Calculated properties

1. ScAl₂Sb₃ (P6̄m2, no. 187): GGA-PBEsol cell volume V 142.0 Å³, number of atoms in the cell 6
2. GeBi4Te7 (P-3m1): rev-vdW-DF2 unit cell volume (Z = 1) 400.6 Å³
3. Cd4S2SeTe (Cm): SevenNet-0 (machine-learned potential) unit cell volume (16 atoms) 471.8 Å³
4. CaPbO₃ (I4/mcm, no. 140): LAK volume of the conventional unit cell (Z = 4) 289.3 Å³, volume per atom 14.46 Å³
5. La2Al2Se (C2/m): PET-MAD-S 1.6 (machine-learned potential) unit cell volume (Z = 2) 271.0 Å³
6. DyCuOSe (P4/nmm, no. 129): r²SCAN cell volume (8 atoms) 130.1 Å³, volume per atom 16.26 Å³
7. Rb₃ZnP₂H (Cm, no. 8): r²SCAN cell volume 513.2 Å³, number of atoms in the cell 14
8. SrCaW₂O₈ (I4̄, no. 82): r²SCAN cell volume 334.3 Å³, number of atoms in the cell 24, volume per atom 13.93 Å³
9. Ag4Zn3 (I4/mmm): r2SCAN+rVV10 volume of the conventional unit cell (14 atoms) 217.8 Å³
10. Co₄SiGe₃ (Im3̄m, no. 229): GGA-PBEsol unit cell volume 185.4 Å³, number of formula units Z 2
11. CdHgZn₂Se₄ (R3m, no. 160): SOGGA unit cell volume (hexagonal axes) 602.9 Å³, number of formula units Z 3
12. Au₂RuBr₆ (R3̄, no. 148): r2SCAN+rVV10 unit-cell volume (hexagonal axes, Z = 3) 687.6 Å³